First-principles data

Al2CuNi in Fm-3m by EAM (force field) → cell volume V (16 atoms) 218.5 Å³
AsCa2 in I4/mmm by DFT (r2SCAN) → cell volume V 327.6 Å³, number of atoms in the cell 12
CrCuMgTe3 in P3m1 by r2SCAN+rVV10 → cell volume V 1725 Å³, number of formula units Z 12
Ag8In2Mg in C2/m by DFT (r2SCAN) → cell volume V 400.8 Å³, number of atoms in the cell 22, volume per atom 18.22 Å³
ordered HgTe0.5S0.5 in P-4m2 by DFT (PBEsol) (remark: doubtful) → cell volume V 119.6 Å³, number of atoms in the cell 4, volume per atom 29.90 Å³
Ga2Hf3InIr3Mg3 in Imm2 by hybrid DFT (HSE06) → cell volume V (Z = 2) 400.0 Å³, volume per atom 16.67 Å³
B2 InPd by SevenNet-l3i5 (machine-learned potential) → cell volume V (2 atoms) 36.23 Å³
TiVO4 in C2/m by r2SCAN+U+rVV10 → cell volume V (48 atoms) 558.7 Å³
PtNiGe2 in P21/c by DFT (r2SCAN) → cell volume V 237.6 Å³, number of atoms in the cell 16
FeGe4Ni in Cmmm by PET-OMat-S (machine-learned potential) → cell volume V 207.4 Å³, number of atoms in the cell 12, volume per atom 17.28 Å³
HfSi4Ti in F222 by PET-OMat-S (machine-learned potential) → cell volume V 366.4 Å³, number of formula units Z 4, volume per atom 15.27 Å³
vanadium(II) sulfide in Cmcm by DFT (PBEsol) → cell volume V 102.3 Å³, number of atoms in the cell 8, volume per atom 12.79 Å³
Cl6CuFe in P-1 by r2SCAN+U+rVV10 → cell volume V (16 atoms) 352.0 Å³, volume per atom 22.00 Å³
Be in P63/mmc by DFT (r2SCAN) → cell volume V 15.82 Å³, number of atoms in the cell 2
Al3BN4 in P3m1 by DFT (PBE) → cell volume V 76.27 Å³, number of formula units Z 1
COTi2 in P4/mmm by DFT (r2SCAN) → cell volume V 39.40 Å³, number of atoms in the cell 4
Cl12Cs2TaV in P2/m by DFT (r2SCAN) → cell volume V 514.1 Å³, number of formula units Z 1, volume per atom 32.13 Å³
Tl3PuSb2Se6 in C2/m by r2SCAN+rVV10 → cell volume V 692.6 Å³, number of formula units Z 2
OSc3Zn in C2/m by DFT (r2SCAN) → cell volume V 355.4 Å³, number of formula units Z 4, volume per atom 17.77 Å³
Al8C3N4 in Cm by r2SCANh → cell volume V 974.7 Å³, number of atoms in the cell 90
Rh3Pt4 in Immm by PET-MAD-S 1.6 (machine-learned potential) → cell volume V 205.1 Å³, number of formula units Z 2
FeMgO6Te in P312 by r2SCAN+U → cell volume V (Z = 1) 99.27 Å³
YPd4In3 in Im-3m by DFT (r2SCAN) → cell volume V 294.9 Å³, number of formula units Z 2
SSe2Sn2 in Pm by rVV10 → cell volume V 261.3 Å³, number of formula units Z 2
CoCu2PbSe4 in Fmm2 by DFT (PBEsol) → cell volume V 718.3 Å³, number of formula units Z 4, volume per atom 22.45 Å³
Ag4HfSc in P4/mmm by AM05 → cell volume V (Z = 1) 107.5 Å³, volume per atom 17.92 Å³
Mo2PtRh in P4/mmm by BEEF-vdW → cell volume V 60.84 Å³, number of atoms in the cell 4
B20 nickel monosilicide in P213 by DFT (PBE) → cell volume V (Z = 4) 92.31 Å³
InPdSb in F-43m by DFT (r2SCAN) → cell volume V 271.3 Å³, number of atoms in the cell 12
AgIn2Zn2 in C2/c by DFT (r2SCAN) → cell volume V (Z = 4) 404.0 Å³, volume per atom 20.20 Å³
1T-SiTe2 in P-3m1 by vdW-DF3-opt2 → cell volume V (Z = 1) 82.11 Å³, volume per atom 27.37 Å³
Ga3Hf3NiRh2 in P-62m by r2SCAN+rVV10 → cell volume V (9 atoms) 143.7 Å³, volume per atom 15.97 Å³